When ordered Mg2Zr0.5Hf0.5O4 [C2/m] is calculated with SevenNet-l3i5 (machine-learned potential), the conventional cell volume is 339.8 Å³ and the number of atoms in the cell is 28.

When Mn3Sc2Ta [P4/mmm] is calculated with MACE-MPA-0 (machine-learned potential), the conventional cell volume (6 atoms) is 95.25 Å³.

When Heusler MnNi2Sn is calculated with PBEsol, the conventional cell volume is 212.0 Å³ and the number of formula units Z is 4.

When MoN3Nb2 [P63/mmc] is calculated with SCAN, the conventional cell volume (Z = 2) is 126.9 Å³ and the volume per atom is 10.57 Å³.

When alpha-cristobalite SiO2 [P41212] is calculated with PBEsol, the conventional cell volume is 176.8 Å³ and the number of formula units Z is 4.

When spinel CoMn2O4 is calculated with r2SCAN, the conventional cell volume (Z = 4) is 298.2 Å³.

When ordered ZnSe0.75Te0.25 [Pmm2] is calculated with LDA, the conventional cell volume (8 atoms) is 176.1 Å³.

We ran MACE-MPA-0 (machine-learned potential) on Fe3HfTa2 [P4/mmm] and found that its conventional cell volume is 87.82 Å³ and its number of formula units Z is 1.

When ordered Ba0.5Ca1.5Ag [P4mm] is calculated with HSE06, the conventional cell volume is 209.6 Å³, the number of atoms in the cell is 6 and the volume per atom is 34.94 Å³.

We ran HISS on IrPd3Y2 [R-3m] and found that its conventional cell volume (hexagonal axes) is 329.7 Å³ and its number of formula units Z is 3.

We ran SevenNet-l3i5 (machine-learned potential) on B4CaNb [P6/mmm] and found that its conventional cell volume is 63.47 Å³, its number of formula units Z is 1 and its volume per atom is 10.58 Å³.

We ran MACE-MPA-0 (machine-learned potential) on CuNi4Y [Cmmm] and found that its conventional cell volume is 166.9 Å³ and its number of atoms in the cell is 12.

We ran r2SCAN on WTe3O12 [P-1] and found that its conventional cell volume (Z = 1) is 188.6 Å³ and its volume per atom is 11.79 Å³.

When Au6Li5Sn [Immm] is calculated with r2SCAN, the conventional cell volume is 379.7 Å³ and the number of formula units Z is 2.

When TiTaMo2 [F-43m] is calculated with TPSS, the conventional cell volume is 258.3 Å³, the number of atoms in the cell is 16 and the volume per atom is 16.14 Å³.

We ran r²SCAN+rVV10 on BaBi2O16V4 [P-3] and found that its conventional cell volume (23 atoms) is 346.2 Å³.